Calculated properties

Q: What does HSE06 give for TiTa2O7 (P-1)?
A: The heat of formation is -3.02 eV per atom.